r²SCAN run on rhombohedral ScVNi2Sb2 [#160] finished: cell volume V (hexagonal axes, 18 atoms) = 321.3 Å³
vdW-DF-cx run on trigonal SrRu2O6 [#162] finished: cell volume V (9 atoms) = 122.2 Å³
r²SCAN run on trigonal ZrTc3Ga2 [#164] finished: cell volume V (Z = 1) = 91.68 Å³
r2SCAN+U+rVV10 run on Sr2CuO2I2 [P4/mnc] finished: cell volume V = 1702 Å³, number of formula units Z = 10
DFT-LDA run on cubic HfPdNiGa [#216] finished: cell volume V = 230.7 Å³, number of formula units Z = 4
HSEsol run on tetragonal Cu7MgIn8Te16 [#82] finished: cell volume V (64 atoms) = 1935 Å³
r²SCAN run on ScLuO3 [R3] finished: cell volume V (hexagonal axes) = 761.6 Å³, number of formula units Z = 12
r²SCAN run on Sr2InNbO6 [Fm-3m] finished: cell volume V (Z = 4) = 546.4 Å³
r²SCAN run on tetragonal Cd4MgSeTe4 [#119] finished: cell volume V = 672.0 Å³, number of formula units Z = 2
r2SCAN+rVV10 run on Al4Sb3As [P-43m] finished: cell volume V (8 atoms) = 219.8 Å³
optB86b-vdW run on rhombohedral Tl2Pb2Te3 [#166] finished: cell volume V (hexagonal axes, 21 atoms) = 734.4 Å³
r²SCAN run on monoclinic LaNiBi2 [#11] finished: cell volume V = 211.3 Å³, number of atoms in the cell = 8
r²SCAN run on itsiite (Ba2CaSi4B2O14) finished: cell volume V (92 atoms) = 1234 Å³
r²SCAN run on cubic ZrFe4Rh [#216] finished: cell volume V (24 atoms) = 329.5 Å³, volume per atom = 13.73 Å³
r²SCAN run on WMnP [P21/m] finished: cell volume V = 225.9 Å³, number of formula units Z = 6
GGA-PBEsol run on tetragonal V2MoPd [#129] finished: cell volume V (Z = 2) = 111.7 Å³
r²SCAN run on rhombohedral Cd2Zn2S3Se [#160] finished: cell volume V (hexagonal axes) = 557.1 Å³, number of formula units Z = 3
r2SCAN+rVV10 run on Sr8NiPd2 [C2/m] finished: cell volume V (Z = 2) = 902.9 Å³
PET-MAD-S 1.6 (machine-learned potential) run on CuTi [Cmcm] (remark: doubtful: it relaxed to a cell whose proportions differ from the given one's by over 8%) finished: cell volume V (8 atoms) = 113.9 Å³, volume per atom = 14.24 Å³
DFT-LDA run on rhombohedral CaHfCl6 [#148] finished: cell volume V (hexagonal axes, 24 atoms) = 572.1 Å³, volume per atom = 23.84 Å³
r2SCAN+rVV10 run on triclinic C16H24MgN2O8 [#2] finished: cell volume V (51 atoms) = 447.3 Å³
r²SCAN run on monoclinic Al2ZrO5 [#15] finished: cell volume V (32 atoms) = 327.7 Å³
DFT-LDA run on rhombohedral Hg2SeTe [#166] finished: cell volume V (hexagonal axes) = 293.9 Å³, number of formula units Z = 3
r2SCAN+rVV10 run on triclinic Zr5TiMo12O47Se [#1] finished: cell volume V (Z = 1) = 1022 Å³, volume per atom = 15.49 Å³
GGA-PBE run on NaLiVO2 [Cm] finished: cell volume V (10 atoms) = 125.0 Å³, volume per atom = 12.50 Å³
r2SCAN+rVV10 run on rhombohedral K3MgIn3Br8 [#166] finished: cell volume V (hexagonal axes, Z = 3) = 1635 Å³
r²SCAN run on hexagonal NiSi [#191] finished: cell volume V = 75.78 Å³, number of atoms in the cell = 6
r2SCAN+rVV10 run on orthorhombic BaMgS2 [#59] finished: cell volume V = 201.4 Å³, number of atoms in the cell = 8
MACE-MPA-0 (machine-learned potential) run on tetragonal ZrPd5Ag2 [#139] finished: cell volume V (Z = 2) = 265.9 Å³
GGA-PBEsol run on orthorhombic Sc2AlN3 [#47] finished: cell volume V (12 atoms) = 124.2 Å³
r²SCAN run on rhombohedral BiSbAs2 [#160] finished: cell volume V (hexagonal axes) = 332.6 Å³, number of atoms in the cell = 12, volume per atom = 27.72 Å³
r2SCAN+SOC run on VWMo2Si8 [P4/mmm] finished: cell volume V = 158.1 Å³, number of formula units Z = 1, volume per atom = 13.18 Å³